First-principles data

La4Zr3O12 (P1, triclinic), La interstitial by r²SCAN with HSE06 band edges → number of unpaired electrons (q = +3) 0.00, number of unpaired electrons (q = +2) 1, number of unpaired electrons (q = +1) 0.00, number of unpaired electrons (q = -1) 2, number of unpaired electrons (q = -2) 1, number of unpaired electrons (q = -3) 0.00